r2SCAN+rVV10 predicts that PbInPtLi (No. 216) has a total magnetic moment of 0.00 μB per formula unit.